Au2 Fe3 (I4/mmm); r²SCAN; product of resistivity and electron mean free path along the least favourable axis: 14.4 ×10⁻¹⁶ Ω m²; degree of transport spin polarisation: 62 %
Al1 Ga2 Ti1 (I4/mmm); r²SCAN; product of resistivity and electron mean free path along the least favourable axis: 14.8 ×10⁻¹⁶ Ω m²
Ag2CuInSe4 (I-42m); r²SCAN; product of resistivity and electron mean free path along the least favourable axis: 197 ×10⁻¹⁶ Ω m²
Sn5Po6 (C2/m); r²SCAN+rVV10; product of resistivity and electron mean free path along the least favourable axis: 26.3 ×10⁻¹⁶ Ω m²
B4 Mn3 (Immm); r²SCAN; product of resistivity and electron mean free path along the least favourable axis: 23.0 ×10⁻¹⁶ Ω m²; degree of transport spin polarisation: 38 %
Mn8 Sc3 W1 (P1); r²SCAN; product of resistivity and electron mean free path along the least favourable axis: 57.0 ×10⁻¹⁶ Ω m²
Fe1 S6 Ta3 (P6₃22); r²SCAN; product of resistivity and electron mean free path along the least favourable axis: 172 ×10⁻¹⁶ Ω m²; degree of transport spin polarisation: 47 %
Ag1 Ca2 Ge1 Si2 (Fmmm); r²SCAN; product of resistivity and electron mean free path along the least favourable axis: 98.8 ×10⁻¹⁶ Ω m²
Ce2NiN2 (I4/mmm); r²SCAN; product of resistivity and electron mean free path along the least favourable axis: 51.0 ×10⁻¹⁶ Ω m²
Ir1 Mg5 Rh2 (I4/mmm); r²SCAN; product of resistivity and electron mean free path along the least favourable axis: 19.2 ×10⁻¹⁶ Ω m²
As1 Nb1 (P6₃/mmc); r²SCAN; product of resistivity and electron mean free path along the least favourable axis: 22.2 ×10⁻¹⁶ Ω m²
C1 P3 Sc8 Te3 (R3̄m); r²SCAN; product of resistivity and electron mean free path along the least favourable axis: 53.3 ×10⁻¹⁶ Ω m²